Simulation summary

DFT (PBE) predicts that scheelite-type BaWO4 (space group I41/a, tetragonal) has a unit cell volume of 419.1 Å³, a number of formula units Z of 4 and a volume per atom of 17.46 Å³.